crystal  symmetry  functional  volume of the conventional unit cell [Å³]  number of atoms in the cell
RbMnO<sub>2</sub>  Cmcm, No. 63  r²SCAN+rVV10  297.8  16